DFT results

- triclinic C11H12ClF3N2O2RuS (P-1): hybrid DFT (HSE06) calculated minimum direct band gap 4.13 eV, calculated fundamental gap including spin–orbit effects 4.06 eV
- Sc1.5In0.5Ge2O7 (C2/m), random alloy: DFT (r2SCAN) ΔH_f -2.53 eV per atom
- orthorhombic ZrSi(010)/hexagonal LaGa2(10-12) interface: r2SCAN+rVV10 work per unit area to separate the interface into two free surfaces 1.94 J/m2, closest atomic contact across the interface 2.37 angstrom, work function of ZrSi minus that of LaGa2 0.441 eV
- LaCuPBr (R-3m): r2SCAN+rVV10 Br quadrupolar coupling constant C_Q (absolute value) 6.45 MHz, highest ν_NQR(Br) 3.23 MHz
- hexagonal Ga3AgTi5 (P6_3/mcm): DFT (r2SCAN) bulk modulus 122 GPa
- monoclinic IrAcBa2O6 (C2/m): DFT (r2SCAN) conduction-band effective mass 4.60 m₀
- monoclinic Bi2Se3 (P2_1/m), at 300 K: r2SCAN+rVV10 median group velocity v_g of the heat carriers in the most thermally resistive direction 0.83 km/s, median phonon lifetime (heat-carrying modes, minimum-κ direction) 31 ps
- Co2AgSn4 (R-3m): MACE-MPA-0 (machine-learned potential) (remark: without LO-TO splitting) maximum zone-center phonon frequency (no LO-TO splitting) 195 cm⁻¹
- hexagonal Lu5Ge3 (P6_3/mcm): DFT (r2SCAN) single-crystal elastic constant C11 193 GPa, single-crystal elastic constant C12 49.6 GPa, single-crystal elastic constant C13 33.6 GPa, single-crystal elastic constant C33 143 GPa, single-crystal elastic constant C44 58.8 GPa
- triclinic VAlO4 (P-1), (01-1) surface, outermost layer O, subsurface 2 O, from the bulk band edges: DFT (r2SCAN) conduction band minimum below the vacuum level 4.26 eV
- Ba2CaTeO6 (Fm-3m): DFT (r2SCAN) bulk modulus 118 GPa
- monoclinic Pd5B (Cm): DFT (r2SCAN) single-crystal elastic constant C46 -18.8 GPa
- Li3MgHf8Zr4N16 (I4/mmm): DFT (r2SCAN) density 9.52 g/cm³, formation energy with respect to competing phases 29 meV/atom, atomization energy per atom 6.69 eV per atom, density of states at the Fermi level 0.12 per eV per atom
- tetragonal SrLi2GeS4 (I-42m), missing lithium atom, in the growth that favours it most: r2SCAN with HSE06 band edges (remark: further charges may be stable) formation energy ΔE_f with the Fermi level at the center of the bandgap 0.12 eV
- SiTeS (P21/c): r2SCAN+rVV10 mean onsite force constant of the silicon atoms 249 N/m, mean onsite force constant of the tellurium atoms 118 N/m, mean onsite force constant of the sulfur atoms 169 N/m
- tetragonal Ga4Pt3RuY2 (P-4m2): DFT (r2SCAN) reflectance at 450 nm 54 %, reflectance at 550 nm 55 %, reflectance at 633 nm 54 %, reflectance at 650 nm 54 %
- Ca2Ni4ZnAs3 (P-4m2): DFT (r2SCAN) ΔH_f -0.67 eV per atom
- tetragonal SnAlPt2Sr (P4/nmm): DFT (r2SCAN) ρλ figure of merit along the worst transport axis 28.0 ×10⁻¹⁶ Ω m²
- Mg2SnSiP4 (I-4), C on P's site, in the growth that favours it most: r2SCAN with HSE06 band edges formation energy ΔE_f with the Fermi level at the center of the bandgap 2.50 eV
- monoclinic Zr6C3N2 (C2/m): DFT (r2SCAN) √⟨u_a²⟩ of N at 298 K 0.065 angstrom, RMS atomic displacement (N, b axis, 298 K) 0.065 angstrom, r.m.s. amplitude of thermal vibration of N along the c-axis at T = 298 K 0.060 angstrom
- tetragonal UPoO (P4/nmm): hybrid DFT (HSE06) calculated band-gap energy 0.12 eV
- tetragonal HfZnN2 (I-42d): DFT (PBEsol) calculated E_g^dir 2.585 eV
- largely disordered PtTl on amorphous Al2O3: r2SCAN with HSE06 band edges (remark: a learned potential made the glass; doubtful) φ_Bp 4.162 eV
- triclinic C15H13AgN8O3 (P-1): hybrid DFT (HSE06) calculated minimum direct band gap 4.00 eV, calculated fundamental gap including spin–orbit effects 3.93 eV
- Y2Rh2Al3 (C2/m): DFT (r2SCAN) ρλ figure of merit along the worst transport axis 22.2 ×10⁻¹⁶ Ω m²
- BaPtGa3 (I4mm): DFT (PBEsol) lowest zone-center optical phonon frequency (negative if imaginary) 72.65 cm⁻¹
- monoclinic SrSnP2O8 (C2/c), oxygen self-interstitial: hybrid DFT (HSE06) charge-state transition level (−1/−2) referenced to the VBM 4.02 eV, charge-state transition level (−1/−2) under the CBM 1.81 eV
- K2Na2OSe (P4mm): PET-OMat-S (machine-learned potential) atomic volume 23.5 A^3/atom
- tetragonal Al3Co2Mn (P4/mmm), (110) surface, 4.0 Å film: HSE12s (remark: doubtful) WF 4.30 eV
- CsCl-type CoTi: DFT (r2SCAN) atomic volume 13.3 A^3/atom
- orthorhombic PtPdNiMn (Pmmm): DFT (r2SCAN) ρλ figure of merit along the worst transport axis 9.81 ×10⁻¹⁶ Ω m², current spin polarization 37 %
- orthorhombic CuSrN (Pnma): DFT (r2SCAN) static dielectric constant κ 15.6